DFT results

[r2SCAN+rVV10] Pt-In-Ga compound Pt2In3Ga (P42/mcm, no. 132): total spin moment = 0.00 μB per formula unit
[r²SCAN] Sc-Hf-Os compound Sc4Hf3Os5 (P4/mmm, no. 123): total spin moment = 1.03 μB per formula unit
[GGA-PBE] Co-Pd compound CoPd (P-6m2, no. 187): total spin moment = 2.14 μB per formula unit
[r2SCAN+rVV10] Ag2PbSe2S (Cmc21, no. 36): total spin moment = 0.00 μB per formula unit
[r²SCAN] Sc3O (scandium oxide) (P6322, no. 182): total spin moment = 0.00 μB per formula unit
[HSE] FeCd3Se4 (iron cadmium selenide) (P-42m, no. 111): total spin moment = 0.00 μB per formula unit
[DFT-LDA] Pt-Ni compound PtNi3 (Cmmm, no. 65) (remark: doubtful): total spin moment = 2.24 μB per formula unit
[r²SCAN] SrPb2IrO6 (strontium lead iridium oxide) (P21/c, no. 14): total spin moment = 0.00 μB per formula unit
[r²SCAN] calcium ferrite-type CaAl2O4: total spin moment = 0.00 μB per formula unit
[r²SCAN] Ca2ZnN2 (calcium zinc nitride) (I4/mmm, no. 139): total spin moment = 0.00 μB per formula unit
[r2SCAN+D4] Li3MoBr6 (lithium molybdenum bromide) (R32, no. 155): total spin moment = 0.00 μB per formula unit
[r²SCAN] ScZrCo2Si2 (scandium zirconium cobalt silicide) (P21/m, no. 11): total spin moment = 0.02 μB per formula unit
[GGA-PBEsol] Zr-Fe-Co compound Zr3Fe2Co (P4/mmm, no. 123): total spin moment = 0.77 μB per formula unit
[r²SCAN] Hf2Ti6WN9 (hafnium titanium tungsten nitride) (R3m, no. 160): total spin moment = 0.00 μB per formula unit
[r²SCAN] Ba3Zn2O5 (Cmcm): total spin moment = 0.00 μB per formula unit
[r²SCAN] Ni-Sn-Bi compound Ni5SnBi (Cmcm, no. 63) (remark: the magnetic order is undecided): total spin moment = 1.17 μB per formula unit
[GGA-PBEsol] Cs4Ti2S5 (Cm): total spin moment = 0.00 μB per formula unit
[r2SCAN+rVV10] K2Cd3SnAs4 (Cm): total spin moment = 0.00 μB per formula unit
[r²SCAN] Nb2Ni3Si Laves phase: total spin moment = 3.03 μB per formula unit
[SCAN] Pt-Co-Al compound PtCoAl2 (P4/mmm, no. 123): total spin moment = 0.88 μB per formula unit
[r²SCAN] Na3TlF6 (sodium thallium fluoride) (P21/c, no. 14): total spin moment = 0.00 μB per formula unit
[r2SCAN+U] copper(I) orthovanadate (Pnnm, no. 58): total spin moment = 0.00 μB per formula unit
[r²SCAN] C5A3 (C5A3): total spin moment = 0.00 μB per formula unit
[r²SCAN] Ca2CuSi3 (calcium copper silicide) (Imm2, no. 44): total spin moment = 0.00 μB per formula unit
[r²SCAN] Rh-In-Al compound Rh4In3Al (P4/mmm, no. 123): total spin moment = 0.00 μB per formula unit
[r²SCAN] SrCoN (strontium cobalt nitride) (Pnma, no. 62): total spin moment = 1.78 μB per formula unit
[r2SCAN+rVV10] YSiTe3 (P-1): total spin moment = 0.00 μB per formula unit
[r²SCAN] Ba2Cu2NiO2Se2 (I4/mmm, no. 139) (remark: another spin order may be lower): total spin moment = 0.93 μB per formula unit
[r²SCAN] La-Mn-Ir compound La2MnIr3 (R-3m, no. 166): total spin moment = 0.00 μB per formula unit
[r2SCAN+rVV10] VMo2Se2Te4 (P3m1, no. 156): total spin moment = 1.05 μB per formula unit
[r²SCAN] Nd3CuSnS7 (neodymium copper tin sulfide) (P63, no. 173) (remark: 4f moments left out): total spin moment = 0.00 μB per formula unit
[r2SCAN+rVV10] Cs2GdScS4 (cesium gadolinium scandium sulfide) (P-3m1, no. 164): total spin moment = 0.00 μB per formula unit